Formula & Symmetry & Functional & Result \\
\hline
PdAl$_2$ & Fm$\bar{3}$m, no. 225 & PBEsol & conventional cell volume 204.2 Å³; number of atoms in the cell 12 \\
siderite (FeCO$_3$) & R$\bar{3}$c, no. 167 & HSE06 & conventional cell volume (hexagonal axes, Z = 6) 294.6 Å³ \\